DFT results

| Compound | Theory | Remark | Young's modulus [GPa] | Mean bond length [Å] | Formation energy [eV/atom] | Pressure [GPa] |
|---|---|---|---|---|---|---|
| a-Si-N-C (23 at.% N and 6 at.% C, balance Si, mass density 2.488 g cm⁻³) | r²SCAN+rVV10 | a learned potential made the glass | 148.681 | 2.093 | -0.194 | -3.078 |
| amorphous Si64N16H15O5 at 2.135 g/cm³ | r²SCAN+rVV10 | a learned potential made the glass | 93.500 | 2.127 | -0.290 | -1.836 |